First-principles data

We ran HSE06 on Cs2LuInF6 (space group Fm-3m) and found that its theoretical band gap is 4.80 eV.
We ran HSE06 on tetragonal ordered Hg0.25Zn0.75S (space group I-42m, no. 121) and found that its theoretical band gap is 2.38 eV.
When B2NP (space group P3m1) is calculated with GW (G0W0 from PBE), the theoretical band gap is 1.16 eV.
When monoclinic Na2S2O5 (space group P21/m, no. 11) is calculated with HSE06, the theoretical band gap is 4.68 eV.
When monoclinic Se2S2Cl2 (space group C2/c, no. 15) is calculated with r2SCAN+D4, the theoretical band gap is 1.97 eV.
We ran PBEsol on AuCu3-type YIn3 (space group Pm-3m, no. 221) (+1.5% (001) biaxial strain) and found that its theoretical band gap is 0.00 eV. In experiments on unstrained YIn3 (L1_2, Pm-3m), the band gap is 0 eV (a metal, no gap).
When monoclinic HgBO2 (space group C2, no. 5) is calculated with HSE06, the theoretical band gap is 4.07 eV.
When cubic LiCu2Al (space group Fm-3m, no. 225) (in the unit cell of LiAg2Al) is calculated with PBEsol, the theoretical band gap is 0.00 eV.